Simulation summary

formula & space group & functional & result \\
\hline
orthorhombic SrCaSi3 & Cmcm & r2SCAN & unit-cell volume 462.0 Å³; number of formula units Z 4 \\
monoclinic Zn3CdSeS2Te & Cm & HSE06 & cell volume V 388.7 Å³; number of formula units Z 2 \\
cubic CsRbV2P4 & F-43m & r2SCAN & cell volume V 1033 Å³; number of formula units Z 4 \\
rhombohedral La2BeTiO6 & R-3 & HSE06 & cell volume (hexagonal axes) 328.2 Å³; number of formula units Z 3; volume per atom 10.94 Å³ \\
anatase-type zirconia & - & rigid-ion Morse (force field) & unit cell volume 171.0 Å³; number of atoms in the cell 12; volume per atom 14.25 Å³ \\
orthorhombic NiRh2Cu & Pmm2 & r2SCAN & unit cell volume 50.44 Å³; number of formula units Z 1; volume per atom 12.61 Å³ \\
rhombohedral RhCo2Al4 & R-3m & PET-OMat-S (machine-learned potential) & unit-cell volume (hexagonal axes, 21 atoms) 286.3 Å³; volume per atom 13.63 Å³ \\
monoclinic Ti3Te4 & C2/m & LDA & unit cell volume 319.1 Å³; number of formula units Z 2 \\
monoclinic BaMn8O16 & P2/c & r2SCAN+U & unit cell volume 560.5 Å³; number of atoms in the cell 50; volume per atom 11.21 Å³ \\
tetragonal europium dicarbide (EuC2) & I4/mmm & mBEEF & unit cell volume 103.6 Å³; number of atoms in the cell 6; volume per atom 17.27 Å³ \\
GaZr3Te3 & P21/m & r2SCAN & unit-cell volume 370.3 Å³; number of formula units Z 2 \\
rhombohedral BaZr3O6 & R32 & PBEsol & unit-cell volume (hexagonal axes) 407.1 Å³; number of atoms in the cell 30; volume per atom 13.57 Å³ \\